{"compound": "Ca₂Pd₂Au₃", "space_group": "C2/m, monoclinic", "method": "r2SCAN", "volume [Å³/atom]": 20}
{"compound": "Mn₃P", "space_group": "I-4, tetragonal", "method": "PBEsol+DMFT", "largest screened d-shell local moment in the paramagnetic phase [μ_B]": 0.736, "max. instantaneous d moment [μ_B]": 2.157, "ratio of the quasiparticle effective mass to the band mass": 1.802}
{"compound": "TiPtPb", "space_group": "F-43m, cubic", "method": "vdW-DF3-opt2", "calculated minimum direct band gap [eV]": 1.357}
{"compound": "rutile germanium dioxide", "space_group": "P4₂/mnm, tetragonal", "system": "Si_Ge-V_O associate", "method": "r2SCAN", "pair binding energy (Si_Ge[0] + V_O[2+] ⇌ (Si_Ge-V_O)[2+], positive if bound) [eV]": 0.25, "pair binding energy (Si_Ge[0] + V_O[0] ⇌ (Si_Ge-V_O)[0], positive if bound) [eV]": 0.11}
{"compound": "rhombohedral Al4C3", "space_group": "R-3m", "system": "holes", "method": "HSE06+SOC", "Seebeck coefficient α for a doping density of 1e+18/cm³ at 300 K [uV/K]": 662, "Seebeck coefficient α for a doping density of 1e+19/cm³ at 300 K [uV/K]": 464, "Seebeck coefficient α for a doping density of 1e+20/cm³ at 300 K [uV/K]": 268, "Seebeck coefficient α for a doping density of 1e+21/cm³ at 300 K [uV/K]": 89}
{"compound": "MnPSe3", "space_group": "R-3", "method": "r2SCAN+SOC", "MAE/V [MJ/m³]": -0.35, "magnetocrystalline energy [meV per magnetic atom]": -0.26}
{"compound": "Co2Pt5Ni3", "space_group": "C2/m", "system": "+0.8% biaxial strain in the (001) plane", "method": "PBEsol", "calculated bandgap [eV]": 0.0}
{"compound": "Fe4CoTl5", "space_group": "P4/mmm", "method": "LDA", "electronic DOS in a window of about ±0.2 eV centered on the Fermi energy [states/eV per atom]": 1.158, "spin polarization around the Fermi energy [%]": -51.49, "largest atomic spin magnetic moment [μ_B]": 2.239}
{"compound": "Zr₄Tl₂C₃", "space_group": "P-3m1, trigonal", "method": "r2SCAN", "volume [Å³/atom]": 17}
{"compound": "Sc5SbSe4", "space_group": "Immm", "method": "r2SCAN", "calculated energy gap including spin-orbit interaction [eV]": 0.00}
{"compound": "Zn₂GeTe₄", "space_group": "I-42m, tetragonal", "system": "conduction electrons", "method": "r2SCAN+SOC", "remark": "The undoped crystal's own electrons and holes change the coefficient by 10 μV/K or more up to 10¹⁸ per cm³ at 600 K and up to 10¹⁹ at 900 K, and the second set's often at heavier doping and lower temperature too. Those values hang on the gap, and on giving electrons and holes the same relaxation time. r2SCAN usually makes a gap too narrow. HSE06 gives these bands a gap of 0.88 eV", "Seebeck coefficient α for a doping density of 1e+18/cm³ at 300 K [uV/K]": -402, "Seebeck coefficient α for a doping density of 1e+19/cm³ at 300 K [uV/K]": -212, "Seebeck coefficient α for a doping density of 1e+20/cm³ at 300 K [uV/K]": -82, "Seebeck coefficient α for a doping density of 1e+21/cm³ at 300 K [uV/K]": -33}
{"compound": "Pd₂In₃", "space_group": "P6₃/mmc, hexagonal", "method": "rMS-RPBEl", "remark": "doubtful", "electronic DOS in a window of about ±0.2 eV centered on the Fermi energy [states/eV per atom]": 0.434}